Within DFT (r2SCAN), BaIrAl2 (R-3m) is found to have a daylight through a 10 nm film of 44 %, a width of hyperbolic range of 0.07 eV and a mean interband ε2 from 800 to 2500 nm of 15.
Within DFT (r2SCAN), PbCaLi₂Cl₆ (R3) is found to have a distance to the next valence band of 0.60 eV.
Within DFT (r2SCAN), NiCo₂Fe (P4/mmm) is found to have a magnetic moment of 1.77 μB per atom.
Within DFT (r2SCAN), Zn₆Nb₂Sc (P6/mmm) is found to have a log moment slope with log volume of -0.57 and a hydrostatic bulk modulus of 124 GPa.
AlMnLa₃S₇ (P6₃) was studied in DFT (r2SCAN), where its mean linear thermal expansion (100 K) equals 6.9 ppm/K, its mean linear thermal expansion (200 K) equals 9.9 ppm/K, its mean linear thermal expansion (300 K) equals 10.7 ppm/K, its mean linear thermal expansion (400 K) equals 11.1 ppm/K, its mean linear thermal expansion (500 K) equals 11.3 ppm/K and its mean linear thermal expansion (700 K) equals 11.4 ppm/K.
HfTiNi2 (P21/m) was studied in DFT (r2SCAN), where its shear modulus equals 44.0 GPa, its Young's modulus equals 121 GPa, its Poisson ratio equals 0.38, its density equals 9.67 g/cm³, its hydrostatic bulk modulus equals 162 GPa and its universal anisotropy index equals 4.3.
Within DFT (PBEsol), RhCa₃Sr (Pm3̄m) is found to have a lowest optical phonon at the zone centre (negative if imaginary) of 46.71 cm⁻¹, an electron-phonon coupling constant λ of 0.174 and an electrons' mean free path at 300 K of 11.88 nm.
A Te antisite on the Cd site in ordered CdTe₀.₅Se₀.₅ (I4̄2d) was studied in DD-RSH-CAM, where its transition level above valence band (+2/+1) equals 0.43 eV, its transition level below conduction band (+2/+1) equals 1.46 eV, its transition level above valence band (+1/0) equals 0.82 eV, its transition level below conduction band (+1/0) equals 1.06 eV, its transition level above valence band (0/-1) equals 1.79 eV and its transition level below conduction band (0/-1) equals 0.10 eV.
Within r2SCAN + SOC, GaAuO₂ (R3̄m) (remark: The undoped crystal's own electrons and holes change the coefficient by 10 μV/K or more up to 10¹⁸ per cm³ at 300 K, up to 10²⁰ at 600 K and up to 10²⁰ at 900 K, and the second set's often at heavier doping and lower temperature too. Those values hang on the gap, and on giving electrons and holes the same relaxation time. r2SCAN usually makes a gap too narrow. HSE06 gives these bands a gap of 0.94 eV) is found to have a undoped Seebeck coefficient with scattering by density of states (300 K) of -286 μV/K, a undoped Seebeck coefficient with scattering by density of states (600 K) of -182 μV/K and a undoped Seebeck coefficient with scattering by density of states (900 K) of -147 μV/K.
Within DFT (r2SCAN), a (103)-oriented Y₃AsS₂ surface (Immm) (remark: on (103), O next to Y, H to As and Y) is found to have a barrier to splitting adsorbed H2O in r2SCAN of 0.74 eV and a transition-state energy for splitting H2O in r2SCAN of -0.033 eV.
Within DFT (r2SCAN), ordered Mg₀.₇₅Zn₀.₂₅In₃ (P4/mmm) is found to have a permittivity at 633 nm (ε1) of -44 and a permittivity at 633 nm (ε2) of 14.
CaY3Ru (C2/m) was studied in DFT (r2SCAN), where its mean Bader charge (Ca) equals 0.97 e, its mean Bader charge (Y) equals 0.71 e and its mean Bader charge (Ru) equals -3.09 e.
Within HSEsol, CdGeP₂ chalcopyrite is found to have a formation energy of -0.15 eV per atom. Experiment gives CdGeP2 (I-42d) a formation enthalpy of -0.252 eV/atom.
Within hybrid DFT (HSE06), ordered Mg₀.₂Zn₀.₈Se₀.₄Te₀.₆ (R3m) (remark: without LO-TO splitting) is found to have a highest zone-center phonon of 302 cm⁻¹.
GaHg₂CuS₄ (I4̄) was studied in DFT (LDA), where its formation energy equals -0.51 eV per atom.
Within DFT (r2SCAN), Cu₃NiZr₂Si₄ (P4̄m2) is found to have a nearest neighbours (Cu–Si) of 2.28 Å, a nearest neighbours (Ni–Si) of 2.28 Å, a nearest neighbours (Si–Si) of 2.30 Å and a nearest neighbours (Zr–Si) of 2.88 Å.
Ga4NPAs2 (Pmm2) was studied in CAM-B3LYP (remark: doubtful: it includes the strain energy of another functional's geometry), where its energy relative to the P-4m2 order equals -5.369 meV/atom.
Within r2SCAN+rVV10, Pb₂Cs₂Br₅F (Amm2) is found to have an electron mass (along c) of 0.14 m_e, an electron mass (along a) of 1.0 m_e and an electron mass (along b) of 2.3 m_e.
Al₇Cu₂Co₅ (P4/mmm) was studied in DFT (LDA), where its density of states within about 0.4 eV of the Fermi level equals 0.408 states/eV per atom.
Within DFT (r2SCAN), InRuCaGe₂ (C2/m) is found to have a density of 6.37 g/cm³, an energy above competing phases of 93 meV/atom, a cohesive energy of 4.11 eV/atom and a states at Fermi level of 0.35 per eV per atom.
Pa₉LiO₂₀ (P1̄) was studied in DFT (r2SCAN), where its sizes of spin moments (with spin-orbit coupling, Pa) equals 0.37 μB and its net spin moment (with spin-orbit coupling) equals 4.55 μB per formula unit.
amorphous As₈Ge₁₇Se₆₀Si₁₅ was studied in r2SCAN+rVV10 (remark: a learned potential made the glass; this method failed its lab check; its conductivities tend to be low), where its Allen-Feldman thermal conductivity (600 K) equals 0.159 W/(m K).
Within DFT (r2SCAN), Pd₃La₂ (Cmce) is found to have an electrons per atom (filled shells, La 5d) of 2.1, a band centre from the Fermi level (filled shells, La 5d) of -2.41 eV, an electrons per atom (filled shells, La 4f) of 0.2, a band centre from the Fermi level (filled shells, La 4f) of -2.43 eV, an electrons per atom (filled shells, Pd 4d) of 9.2 and a band centre from the Fermi level (filled shells, Pd 4d) of -3.25 eV.
Within r2SCAN+rVV10, tetradymite (Bi2Te2S) (R-3m) is found to have a formation energy of -0.34 eV per atom.